DFT results

| Formula | Symmetry | System | Functional | ΔE_ads of O* (MLFF energy, MLFF-optimised geometry) [eV] | MLIP adsorption energy of OH (MLIP-relaxed structure) [eV] | Oxygen adsorption energy minus OH adsorption energy, relaxed and evaluated with a machine-learning interatomic potential [eV] |
|---|---|---|---|---|---|---|
| Rh3VTi2As3 | I-4m2, tetragonal | (001)-oriented surface | PET-MAD, on a structure that it relaxed and DFT didn't | -1.10 | -1.59 | 0.48 |